Computed values

TaAuZn4 (space group P6/mmm)
functional: SevenNet-0 (machine-learned potential)
elastic constant C44: 14.75 GPa
Poisson's ratio (Voigt–Reuss–Hill average): 0.413
isotropic aggregate V_P: 3.950 km/s
polycrystalline shear wave velocity: 1.519 km/s
Debye temperature from elastic constants: 205.6 K

ScHfSbO6 (space group P312, no. 149)
functional: SevenNet-0+D3(BJ) (machine-learned potential)
elastic constant C44: 82.46 GPa
Poisson's ratio (Voigt–Reuss–Hill average): 0.288
isotropic aggregate V_P: 6.120 km/s
polycrystalline shear wave velocity: 3.341 km/s
Debye temperature from elastic constants: 482.9 K

BaAs (space group P-6m2, no. 187)
functional: PET-OMAD-S (machine-learned potential)
elastic constant C44: 16.28 GPa
Poisson's ratio (Voigt–Reuss–Hill average): 0.302
isotropic aggregate V_P: 3.182 km/s
polycrystalline shear wave velocity: 1.694 km/s
Debye temperature from elastic constants: 172.6 K

LuTaP2 (space group P63/mmc)
functional: SevenNet-0 (machine-learned potential)
elastic constant C44: 56.69 GPa
Poisson's ratio (Voigt–Reuss–Hill average): 0.416
isotropic aggregate V_P: 3.870 km/s
polycrystalline shear wave velocity: 1.469 km/s
Debye temperature from elastic constants: 191.8 K

CuCoGe (space group P-62m, no. 189)
functional: PET-OMat-S (machine-learned potential)
elastic constant C44: 67.86 GPa
Poisson's ratio (Voigt–Reuss–Hill average): 0.362
isotropic aggregate V_P: 4.906 km/s
polycrystalline shear wave velocity: 2.281 km/s
Debye temperature from elastic constants: 327.3 K

CsLiZnSe2 (space group I-4m2, no. 119)
functional: MACE-MPA-0+D3(BJ) (machine-learned potential)
elastic constant C44: 19.59 GPa
Poisson's ratio (Voigt–Reuss–Hill average): 0.228
isotropic aggregate V_P: 3.351 km/s
polycrystalline shear wave velocity: 1.990 km/s
Debye temperature from elastic constants: 223.0 K

RuPdSi (space group F-43m, no. 216)
functional: DFT (LDA)
elastic constant C44: 44.82 GPa
Poisson's ratio (Voigt–Reuss–Hill average): 0.358
isotropic aggregate V_P: 5.942 km/s
polycrystalline shear wave velocity: 2.791 km/s
Debye temperature from elastic constants: 384.5 K

Fe2InSi (space group P4/mmm)
functional: MACE-MPA-0 (machine-learned potential)
elastic constant C44: 66.34 GPa
Poisson's ratio (Voigt–Reuss–Hill average): 0.280
isotropic aggregate V_P: 4.614 km/s
polycrystalline shear wave velocity: 2.550 km/s
Debye temperature from elastic constants: 354.7 K